First-principles data

At the HSE06 hybrid DFT level, Sc2Ga3O6H(OH) in P2/m shows a conventional cell volume of 393.7 Å³ and a number of formula units Z of 2.

According to HSE06 hybrid DFT, cubic LiSe2 in Pa-3 has a conventional cell volume of 258.1 Å³ and a number of atoms in the cell of 12.

At the vdW-DF3-opt2 level, monoclinic Rb3NaI8 in Cm shows a conventional cell volume of 1122 Å³ and a number of formula units Z of 2.

According to r2SCAN meta-GGA, cubic TiMoAl in F-43m has a conventional cell volume of 225.8 Å³ and a number of atoms in the cell of 12.